Calculated properties

Within r²SCAN+rVV10, Rb2MoS3 (space group P-1) is found to have an energy above the hull (EAH) of 26 meV per atom, a crystal binding energy relative to isolated atoms of 3.95 eV per atom and a density ρ of 3.30 g cm⁻³. Measurements on ZnPdF6 (R-3) find a density of 4.9 g/cm³ (LiSbF6 type, X-ray). ZnPdF6 (space group R-3) was studied in r²SCAN, where its energy above the hull (EAH) equals 0.0 meV per atom, its crystal binding energy relative to isolated atoms equals 3.26 eV per atom and its density ρ equals 4.91 g cm⁻³. Fr2CeCuCl6 (space group Fm-3m) was studied in r²SCAN+U, where its energy above the hull (EAH) equals 33 meV per atom and its density ρ equals 4.73 g cm⁻³. CsRbTlSb (space group Imm2) was studied in r²SCAN+rVV10, where its energy above the hull (EAH) equals 11 meV per atom, its crystal binding energy relative to isolated atoms equals 2.14 eV per atom, its density ρ equals 5.38 g cm⁻³ and its formation energy per atom including spin-orbit coupling equals -0.470 eV per atom. C6H3CsN2O6 (space group P-1) was studied in r²SCAN+rVV10, where its energy above the hull (EAH) equals 514 meV per atom, its crystal binding energy relative to isolated atoms equals 4.96 eV per atom and its density ρ equals 2.67 g cm⁻³. Within r²SCAN+rVV10, K3Ce2PrS6 (space group C2/m) (remark: 4f levels left out) is found to have an energy above the hull (EAH) of 0.0 meV per atom, a density ρ of 3.62 g cm⁻³ and a net magnetic moment excluding Pr 4f moments of 2 μB per formula unit. Tl2Zn3Cl8 (space group C2/m) was studied in r²SCAN+rVV10, where its energy above the hull (EAH) equals 55 meV per atom, its crystal binding energy relative to isolated atoms equals 2.88 eV per atom, its density ρ equals 4.11 g cm⁻³ and its formation energy per atom including spin-orbit coupling equals -1.292 eV per atom. SnGeO3 (space group R-3) was studied in r²SCAN+rVV10, where its energy above the hull (EAH) equals 22 meV per atom, its crystal binding energy relative to isolated atoms equals 4.94 eV per atom, its density ρ equals 5.44 g cm⁻³ and its formation energy per atom including spin-orbit coupling equals -1.715 eV per atom.